{"formula": "LiLaAlSbO6", "sg": "P312", "xc": "r2SCAN meta-GGA", "theoretical density [g/cc]": 5.52, "energy above the convex hull of competing phases [meV atom⁻¹]": 46, "cohesive energy Ec [eV per atom]": 5.56}